DFT results

* Cr2TeO6 (P42/mnm), (001) surface, ending in CrO2 over TeO2, from the bulk band edges: hybrid DFT (HSE06) surface electron affinity 2.76 eV